{"compound": "LaCuZnFeO6", "space_group": "Pc", "method": "r²SCAN+U shifted to the HSE06 gap", "computed offset of the absorption onset above the band gap [eV]": 0.02, "photon energy hν at the 10 per micron onset of direct absorption [eV]": 1.70, "α at 589 nm (direct transitions only) [per μm]": 42, "maximum theoretical PV efficiency for a 0.5-micrometer-thick absorber (direct absorption only) [%]": 32.2}
{"compound": "PdRb₂Br₄Cl₂", "space_group": "I4/mmm", "method": "r²SCAN+rVV10", "valence-band hole effective mass within the ab plane [m₀]": 0.72}
{"compound": "ordered GaTe₀.₅Se₀.₅", "space_group": "R3m", "system": "biaxial ε_∥ = +3%, (0001) plane", "method": "optB88-vdW", "mean atomic volume [Å³/atom]": 29.8}
{"compound": "YAuIn", "space_group": "P-62m", "system": "(0001) surface, ending in Au2In3 over Y3Au", "method": "r2SCAN", "vacuum work function [eV]": 4.38}
{"compound": "ordered Mg₀.₅Zn₀.₅", "space_group": "Pmma", "method": "r2SCAN", "resistivity × MFP, worst axis [×10⁻¹⁶ Ω m²]": 12.6}
{"compound": "Ga₂Mn₃O₈(201)", "space_group": "C2/m", "method": "r²SCAN+U+rVV10", "γ_surf [J m-2]": 1.31}
{"compound": "SnSiSe4", "space_group": "P-42c", "method": "r²SCAN+rVV10", "elastic stiffness C11 [GPa]": 48.2, "elastic stiffness C12 [GPa]": 9.3, "elastic stiffness C13 [GPa]": 29.7, "elastic stiffness C33 [GPa]": 42.3, "elastic stiffness C44 [GPa]": 27.5, "elastic stiffness C66 [GPa]": 8.5}
{"compound": "GaInAsSb", "space_group": "Pmm2", "system": "-4.5% [100] uniaxial strain", "method": "MACE-MPA-0+D3(BJ) (machine-learned potential)", "lowest zone-centre optic mode frequency (negative when imaginary) [1/cm]": 30.56}
{"compound": "Ba₃P₂S₈", "space_group": "P2₁/c", "method": "r²SCAN+rVV10 shifted to the HSE06 gap", "long-wavelength refractive index": 2.22, "electronic contribution to the dielectric constant": 4.94, "index of refraction at 589 nm": 2.31, "double refraction at long wavelengths": 0.027, "optical birefringence at 589 nm": 0.033, "V_d": 19}
{"compound": "Pd₃CaGe", "space_group": "P4mm", "method": "r2SCAN", "heat of formation [eV per atom]": -0.70}
{"compound": "NiCa₂Ge", "space_group": "R3m", "method": "r²SCAN+rVV10", "imaginary part of the interband dielectric function at 0.5 eV": 85, "imaginary part of the interband dielectric function at 0.75 eV": 28, "imaginary part of the interband dielectric function at 1 eV": 23, "imaginary part of the interband dielectric function at 1.25 eV": 7.4, "imaginary part of the interband dielectric function at 1.5 eV": 6.4, "imaginary part of the interband dielectric function at 2 eV": 7.2}
{"compound": "SnCdSbP(111̄)", "space_group": "Cc", "system": "a half layer of Sb termination above Cd, from the bulk band edges", "method": "r²SCAN+rVV10", "conduction band minimum below the vacuum level [eV]": 4.56}
{"compound": "Bi₂RuNiZr₂", "space_group": "I4̄2d", "system": "electron carriers", "method": "HSE06 + SOC", "S (600 K, doping 1e+18 cm⁻³) [μV/K]": -567, "S (600 K, doping 1e+19 cm⁻³) [μV/K]": -386, "S (600 K, doping 1e+20 cm⁻³) [μV/K]": -199, "S (600 K, doping 1e+21 cm⁻³) [μV/K]": -66}
{"compound": "ordered SnS₀.₅Te₀.₅", "space_group": "R3̄m", "method": "PET-OMat-S (machine-learned potential)", "remark": "doubtful: it includes the strain energy of another functional's geometry", "E − E(Amm2) [meV per atom]": -47.91}
{"compound": "AgCe₂Cs₃Se₆", "space_group": "C2/m", "method": "r²SCAN+rVV10", "[101̄] hole mass [m₀]": 0.92, "b-axis hole effective mass [m₀]": 9.1, "hole mass 9° off [101] [m₀]": 15}
{"compound": "Fe₃VSi₂", "space_group": "P3̄m1", "method": "r2SCAN", "modulus of rigidity [GPa]": 143, "Young's modulus E [GPa]": 357}
{"compound": "Ca₂CuP₂O₈", "space_group": "P1̄", "method": "r2SCAN", "elastic stiffness C45 [GPa]": -5.9, "elastic stiffness C46 [GPa]": -3.4, "elastic stiffness C56 [GPa]": -8.6}
{"compound": "PtMg₄La", "space_group": "Pmma", "method": "r2SCAN", "mean atomic volume [Å³/atom]": 23.6}
{"compound": "NiNb₄P(101)", "space_group": "P4/mcc", "system": "2 Nb termination above NiP", "method": "r2SCAN", "γ_surf [J m-2]": 2.39}
{"compound": "Sn₃Mn₂O₈", "space_group": "P6₃mc", "method": "r²SCAN+U", "magnetization M [Bohr magnetons per atom]": 0.00}
{"compound": "amorphous ZrAlO (atomic ratio Zr:Al:O = 18.2:18.2:63.6)", "system": "point defect As_Al, site average, Fermi energy at the valence band edge, referenced to orthorhombic black As and face-centred cubic Al", "method": "r2SCAN", "remark": "the same calculation in HSE06 failed its lab check; a learned potential made the glass", "ΔH_f of the defect, charge state +2 [eV]": 2.54, "ΔH_f of the defect, charge state +1 [eV]": 4.70, "ΔH_f of the defect, charge state 0 [eV]": 5.70, "ΔH_f of the defect, charge state -1 [eV]": 9.44}
{"compound": "TlCuPaS4", "space_group": "P21/m", "method": "r2SCAN", "DOS at the Fermi level (SOC included) [per eV per atom]": 0.12}
{"compound": "Li2CdSnSe4", "space_group": "Pna21", "method": "r²SCAN+rVV10", "mean Li Bader volume [Å³]": 3.8, "mean Cd Bader volume [Å³]": 22.0, "mean Sn Bader volume [Å³]": 21.0, "mean Se Bader volume [Å³]": 39.3}
{"compound": "ordered ZnTe₀.₂Se₀.₈", "space_group": "I4̄m2", "system": "point defect F_Te", "method": "HSE06", "(-/+) charge transition level above the VBM [eV]": 1.54, "(-/+) charge transition level below the CBM [eV]": 0.53}